crystal  functional  remark  electron barrier height [eV]  hole barrier height [eV]
Tl(0001)–WSSe monolayer (S side down) interface  r2SCAN+rVV10 with HSE06 band edges  this method failed a lab check: a barrier's change between two contacts, against spectra  0.208  1.72